* LaNiRuAs2 in No. 129: r2SCAN mean Bader charge (La) 1.56 e, mean Bader charge (Ni) -0.17 e, mean Bader charge (Ru) -0.34 e, mean Bader charge (As) -0.52 e